Simulation summary

Crystal  Space group  Theory  Remark  Result
Ru<sub>2</sub>Co<sub>2</sub>NiAl<sub>5</sub>  Amm2  r2SCAN meta-GGA  -  magnetic moment 0.05 μB per atom
Mg<sub>5</sub>Pd<sub>2</sub>  P6<sub>3</sub>/mmc  r2SCAN meta-GGA  metallic, and in good metals electrons carry most of the heat  ratio of bulk modulus to shear modulus 2.48; longitudinal speed of sound 4.96 km s⁻¹; speed of sound (transverse waves) 2.54 km s⁻¹; average speed of sound 2.85 km s⁻¹; Debye temperature θ<sub>D</sub> 318 K; κ<sub>min</sub> 0.79 W/m·K
PdCu<sub>2</sub>Au<sub>2</sub>Zn<sub>2</sub>  C2/m  r2SCAN meta-GGA  -  average volume of palladium atoms by Bader partitioning 16.7 Å³; average volume of copper atoms by Bader partitioning 11.8 Å³; average volume of gold atoms by Bader partitioning 18.4 Å³; average volume of zinc atoms by Bader partitioning 11.8 Å³
LiRaSb  P6<sub>3</sub>/mmc  HSE06 hybrid DFT  -  calculated min. direct gap 1.37 eV; calculated E<sub>g</sub>^SOC 1.14 eV; calculated smallest direct gap including spin–orbit coupling (SOC) 1.14 eV
Rb<sub>2</sub>NaSrCl<sub>5</sub>  Cmc2<sub>1</sub>  r2SCAN+rVV10  -  V<sub>zz</sub>(Na) 0.82 ×10²¹ V/m²; sodium electric field gradient (EFG) asymmetry parameter 0.23; Na NQCC (absolute value) 2.07 MHz; max. NQR freq. (Na) 1.04 MHz; V<sub>zz</sub>(Sr) 3.38 ×10²¹ V/m²; strontium electric field gradient (EFG) asymmetry parameter 0.15
AgZn2AlSe4  I-42m  r2SCAN meta-GGA  -  shear elastic modulus 23.9 GPa; Young's modulus 63.7 GPa; Poisson's ratio (μ) 0.33; mass density 5.10 g/cm3; bulk modulus under hydrostatic loading 62.6 GPa; A<sub>U</sub> 0.77
Sr<sub>2</sub>CeSnO<sub>6</sub>  P2<sub>1</sub>/c  r2SCAN meta-GGA  -  number of 5d electrons per cerium atom in filled states 1.5; occupied Ce 5d band centre relative to the VBM -2.23 eV; number of 4f electrons per cerium atom in filled states 0.9; occupied Ce 4f band centre relative to the VBM -0.92 eV; number of 5s electrons per tin atom in filled states 0.7; occupied Sn 5s band centre relative to the VBM -5.55 eV
HfTiAs2  R3m  r2SCAN meta-GGA  -  Ti NQCC (absolute value) 8.95 MHz; max. NQR freq. (Ti) 1.92 MHz
CaReN<sub>3</sub>  C2/c  r2SCAN meta-GGA  -  mass density 5.76 g/cm3; E<sub>hull</sub> (compound itself excluded from the hull) -49 meV atom⁻¹; cohesive energy of the solid 5.50 eV atom⁻¹
RbTlAgCl3  P21/m  r2SCAN+rVV10  -  V<sub>zz</sub>(Ag) -3.44 ×10²¹ V/m²; silver electric field gradient (EFG) asymmetry parameter 0.38
Fe<sub>5</sub>Ni<sub>6</sub>Rh  Cmmm  r2SCAN meta-GGA  -  distance between the nearest iron and nickel atoms 2.49 Å; distance between the nearest iron and rhodium atoms 2.52 Å
Ba<sub>5</sub>Ru<sub>2</sub>O<sub>9</sub>Cl<sub>2</sub>  P6<sub>3</sub>/mmc  r2SCAN meta-GGA  -  V<sub>zz</sub>(Ru) -1.03 ×10²¹ V/m²; ruthenium electric field gradient (EFG) asymmetry parameter 0.12; Ru NQCC (absolute value) 11.5 MHz; max. NQR freq. (Ru) 3.43 MHz; V<sub>zz</sub>(Cl) -0.40 ×10²¹ V/m²; chlorine electric field gradient (EFG) asymmetry parameter 0.02